First-principles data

* ullmannite-type IrSSb: r²SCAN shear modulus (VRH average) 97.29 GPa, aggregate Young's modulus Y (VRH) 240.7 GPa, stiffness matrix element C11 317.2 GPa, stiffness matrix element C12 69.95 GPa, stiffness matrix element C44 82.82 GPa
* GeHgMg₂ (Fm3̄m, no. 225): PET-OMAD-S (machine-learned potential) shear modulus (VRH average) 9.34 GPa, aggregate Young's modulus Y (VRH) 26.44 GPa, stiffness matrix element C11 62.25 GPa, stiffness matrix element C12 46.65 GPa, stiffness matrix element C44 10.54 GPa, Poisson's ratio (Voigt–Reuss–Hill average) 0.415
* In5GaAs2Sb4 (Cm): PBEsol shear modulus (VRH average) 23.18 GPa, aggregate Young's modulus Y (VRH) 59.79 GPa, Poisson's ratio (Voigt–Reuss–Hill average) 0.289, empirically predicted hardness H_V 3.501 GPa, v_L (polycrystal) 3.720 km s⁻¹, polycrystalline transverse sound velocity 2.025 km s⁻¹
* CaPbS₄Sr₂ (P2/m, no. 10): PET-OMat-S (machine-learned potential) shear modulus (VRH average) 32.31 GPa, aggregate Young's modulus Y (VRH) 79.98 GPa, Poisson's ratio (Voigt–Reuss–Hill average) 0.238
* AuInSr₂ (Amm2, no. 38): MACE-MPA-0 (machine-learned potential) shear modulus (VRH average) 12.99 GPa, aggregate Young's modulus Y (VRH) 33.52 GPa, Poisson's ratio (Voigt–Reuss–Hill average) 0.290, v_L (polycrystal) 2.680 km s⁻¹, polycrystalline transverse sound velocity 1.458 km s⁻¹, θ_D from elastic constants 150.8 K
* Cu2ZnTiTe4 (Aem2): MACE-MPA-0 (machine-learned potential) shear modulus (VRH average) 11.40 GPa, aggregate Young's modulus Y (VRH) 31.34 GPa, Poisson's ratio (Voigt–Reuss–Hill average) 0.374, v_L (polycrystal) 3.226 km s⁻¹, polycrystalline transverse sound velocity 1.445 km s⁻¹, θ_D from elastic constants 158.8 K
* CdCu₂S₂SnTe₂ (Fmm2, no. 42): PET-OMat-S (machine-learned potential) shear modulus (VRH average) 20.02 GPa, aggregate Young's modulus Y (VRH) 53.12 GPa, maximum zone-centre vibrational frequency of the computational cell 272.7 cm^-1, formation energy referenced to the I4̄2m phases of Cu₂CdSnTe₄ and Cu₂CdSnS₄ 39.11 meV/atom, Poisson's ratio (Voigt–Reuss–Hill average) 0.327, v_L (polycrystal) 3.801 km s⁻¹
* V3CuN (Pm-3m), on the lattice of Co3CuN: PET-OMat-S (machine-learned potential) shear modulus (VRH average) 89.28 GPa, aggregate Young's modulus Y (VRH) 248.4 GPa, stiffness matrix element C11 631.8 GPa, stiffness matrix element C12 253.5 GPa, stiffness matrix element C44 51.14 GPa, Poisson's ratio (Voigt–Reuss–Hill average) 0.391
* MoTa (Fd3̄m, no. 227), with the lattice vectors of WMo: PET-OMat-S (machine-learned potential) shear modulus (VRH average) 79.64 GPa, aggregate Young's modulus Y (VRH) 218.4 GPa, stiffness matrix element C11 394.7 GPa, stiffness matrix element C12 226.0 GPa, stiffness matrix element C44 76.67 GPa, Poisson's ratio (Voigt–Reuss–Hill average) 0.371
* SiZn₂ (P3̄m1, no. 164): PBEsol shear modulus (VRH average) 7.36 GPa, aggregate Young's modulus Y (VRH) 21.50 GPa, Poisson's ratio (Voigt–Reuss–Hill average) 0.461, v_L (polycrystal) 4.086 km s⁻¹, polycrystalline transverse sound velocity 1.095 km s⁻¹, θ_D from elastic constants 153.1 K
* Co₂Ge₃La₂PbSi₂ (Iba2, no. 45): MACE-MPA-0 (machine-learned potential) shear modulus (VRH average) 41.59 GPa, aggregate Young's modulus Y (VRH) 108.0 GPa, maximum zone-centre vibrational frequency of the computational cell 326.6 cm^-1, energy relative to the C2 ordering -2.381 meV/atom, Poisson's ratio (Voigt–Reuss–Hill average) 0.298, v_L (polycrystal) 4.402 km s⁻¹
* In2GaAlO6 (P-6m2): PET-OMAD-S (machine-learned potential) shear modulus (VRH average) 81.90 GPa, aggregate Young's modulus Y (VRH) 214.0 GPa, stiffness matrix element C11 283.1 GPa, stiffness matrix element C12 148.8 GPa, stiffness matrix element C13 126.4 GPa, stiffness matrix element C33 288.1 GPa
* BrCl₅Rb₂Ti (I4mm, no. 107): r²SCAN shear modulus (VRH average) 7.99 GPa, aggregate Young's modulus Y (VRH) 20.33 GPa, formation energy referenced to the Fm3̄m phases of Rb₂TiBr₆ and Rb₂TiCl₆ 2.568 meV/atom, Poisson's ratio (Voigt–Reuss–Hill average) 0.272, v_L (polycrystal) 2.882 km s⁻¹, polycrystalline transverse sound velocity 1.612 km s⁻¹
* As₂CaRb₂Sr (P4̄m2, no. 115): PET-OMat-S (machine-learned potential) shear modulus (VRH average) 9.10 GPa, aggregate Young's modulus Y (VRH) 23.52 GPa, stiffness matrix element C11 36.88 GPa, stiffness matrix element C12 5.95 GPa, stiffness matrix element C13 13.16 GPa, stiffness matrix element C33 31.87 GPa
* Ba₂O₃Sr₂ (Cmm2, no. 35): MACE-MPA-0+D3(BJ) (machine-learned potential) shear modulus (VRH average) 8.87 GPa, aggregate Young's modulus Y (VRH) 24.04 GPa, maximum zone-centre vibrational frequency of the computational cell 345.8 cm^-1, formation energy referenced to the P4̄3m phases of Ba₄O₃ and Sr₄O₃ 1.337 meV/atom, Poisson's ratio (Voigt–Reuss–Hill average) 0.356, v_L (polycrystal) 3.118 km s⁻¹
* AsCdRb (P4/nmm, no. 129): PET-MAD-S 1.6 (machine-learned potential) shear modulus (VRH average) 15.42 GPa, aggregate Young's modulus Y (VRH) 38.42 GPa, stiffness matrix element C11 57.18 GPa, stiffness matrix element C12 11.65 GPa, stiffness matrix element C13 14.34 GPa, stiffness matrix element C33 35.58 GPa